Simulation summary

[GFN1-xTB (tight binding)] NbWSSe3 in P3m1: cell volume = 107.0 Å³, number of formula units Z = 1
[GFN1-xTB (tight binding)] GeSi6C in P3m1: cell volume = 156.6 Å³, number of formula units Z = 1
[PBEsol] LaBiAl2O6 in R32: cell volume (hexagonal axes) = 325.3 Å³, number of atoms in the cell = 30
[r2SCAN] Ag3SbO4 in P-43n: cell volume (Z = 2) = 246.5 Å³, volume per atom = 15.41 Å³
[r2SCAN] FeOs3 in P6_3/mmc: cell volume (Z = 2) = 106.6 Å³, volume per atom = 13.32 Å³
[MACE-MPA-0 (machine-learned potential)] Rb2HgO2 in Fmmm: cell volume = 514.1 Å³, number of atoms in the cell = 20
[PET-MAD-S 1.6 (machine-learned potential)] rock-salt InN in Fm-3m: cell volume = 100.7 Å³, number of formula units Z = 4, volume per atom = 12.59 Å³
[r2SCAN] Sr2MgAg3Ge4 in P-4m2: cell volume = 220.9 Å³, number of formula units Z = 1, volume per atom = 22.09 Å³
[PBE0] Tl3AsS4 fangite: cell volume (Z = 4) = 951.7 Å³, volume per atom = 29.74 Å³
[SevenNet-0 (machine-learned potential)] PdIn2Br4Cl2 in I4/mmm: cell volume (Z = 2) = 533.5 Å³
[r2SCAN] Li4Al3Ti3Nb5O25 in Cm: cell volume (Z = 2) = 929.6 Å³
[PBEsol] Ba2CaHf3O9 in Amm2: cell volume = 422.0 Å³, number of atoms in the cell = 30
[PET-OMat-S (machine-learned potential)] Nb8CuNi3Al12 in R-3m: cell volume (hexagonal axes, 72 atoms) = 1088 Å³, volume per atom = 15.10 Å³
[r2SCAN] Mn2In3 in P4/m (remark: not the ground state): cell volume (Z = 2) = 203.0 Å³
[PET-OMat-S (machine-learned potential)] Nb2SN in P6_3/mmc: cell volume = 113.1 Å³, number of atoms in the cell = 8
[PBE] PdNiBi2 in P-3m1: cell volume (4 atoms) = 86.40 Å³
[rVV10] CaRe2O8 in C2/m: cell volume = 352.2 Å³, number of atoms in the cell = 22
[r2SCAN] BaTh(PO4)2 in C2: cell volume = 350.2 Å³, number of formula units Z = 2, volume per atom = 14.59 Å³
[optB88-vdW] Hf2S3Se in P3m1: cell volume = 139.9 Å³, number of atoms in the cell = 6, volume per atom = 23.32 Å³
[r2SCAN+rVV10] K10Cd4Si4S17 in R3c: cell volume (hexagonal axes) = 5628 Å³, number of atoms in the cell = 210
[SevenNet-0 (machine-learned potential)] L12 TiPd3 in Pm-3m: cell volume = 60.76 Å³, number of atoms in the cell = 4
[PBE] TiTaSi2 in Pmmm: cell volume (Z = 1) = 60.85 Å³, volume per atom = 15.21 Å³
[r2SCAN+rVV10] NaPbBrF2 in I4mm: cell volume = 194.4 Å³, number of formula units Z = 2, volume per atom = 19.44 Å³
[PET-OMAD-S (machine-learned potential)] zircon-type LuPO4: cell volume = 281.1 Å³, number of atoms in the cell = 24, volume per atom = 11.71 Å³
[rVV10+SOC] NbAu2 in I4/mmm: cell volume = 108.8 Å³, number of formula units Z = 2
[LDA] ZrSiTe in P4/nmm: cell volume = 125.0 Å³, number of formula units Z = 2
[MACE-MPA-0 (machine-learned potential)] ZrTi2O in Cmmm: cell volume (8 atoms) = 119.4 Å³
[PBEsol] ZnCdSnGeAs4 in P1: cell volume (24 atoms) = 601.5 Å³, volume per atom = 25.06 Å³
[r2SCAN+rVV10] CdAs2 in Pna21: cell volume (12 atoms) = 324.6 Å³
[PBE] WMoO6 in P4mm: cell volume (8 atoms) = 115.5 Å³
[r2SCAN] YTiNbO6 in Cm: cell volume (Z = 2) = 232.4 Å³
[r2SCAN+rVV10] SnO in Fm-3m: cell volume (8 atoms) = 129.5 Å³, volume per atom = 16.19 Å³